With r2SCAN+U, we obtain for TiW(PO4)3 (R3c, rhombohedral) a unit-cell volume (hexagonal axes, 102 atoms) of 1388 Å³.
With HSE06, we obtain for Ca2WSeO8 (P2/c, monoclinic) a volume of the unit cell of 309.8 Å³ and a number of atoms in the cell of 24.
With PBEsol, we obtain for TaMo (Cmmm, orthorhombic) a volume of the unit cell (Z = 2) of 65.39 Å³.
With PET-OMat-S (machine-learned potential), we obtain for Fe2CoPt2 (I4mm, tetragonal) a unit cell volume (Z = 2) of 133.9 Å³.
Calculations on Hg3STe2 (I-4m2, tetragonal) with PET-OMat-S (machine-learned potential) yield a conventional cell volume of 401.1 Å³ and a number of formula units Z of 2.
Calculations on VMoSe2Te2 (P-6m2, hexagonal) with LDA yield a cell volume V of 130.0 Å³ and a number of formula units Z of 1.
Calculations on Na3CmO4 (Fmmm) with r2SCAN yield a cell volume of 836.5 Å³, a number of atoms in the cell of 64 and a volume per atom of 13.07 Å³.
With r2SCAN, we obtain for strontium arsenate (R-3m, rhombohedral) a volume of the conventional unit cell (hexagonal axes, 39 atoms) of 542.5 Å³.